VSe2 (space group R3m)
functional: PBEsol+SOC
remark: other calculations of this phase find no net moment
total magnetic moment per formula unit: 0.87 μB

ScZrSb2 (space group Pmma)
functional: r2SCAN+rVV10
total magnetic moment per formula unit: 0.00 μB

tetragonal Co₂GaNi₉ (space group P4/mmm)
functional: r²SCAN
total magnetic moment per formula unit: 9.68 μB

cubic Mo₇N₂₄ (space group Im3̄m)
functional: r²SCAN
total magnetic moment per formula unit: 0.00 μB

cubic PtTi₂ (space group Fd3̄m)
functional: r²SCAN
total magnetic moment per formula unit: 0.00 μB

tetragonal Eu₂O₄SeTh (space group P4/mmm)
functional: r²SCAN
remark: the magnetic order is undecided
total magnetic moment per formula unit: 12.0 μB

cubic Co₂FeTa (space group Fm3̄m)
functional: r²SCAN
total magnetic moment per formula unit: 6.34 μB

trigonal Br₆Cs₂Mo (space group P3̄m1)
functional: PBEsol
remark: another spin order may be lower
total magnetic moment per formula unit: 2.00 μB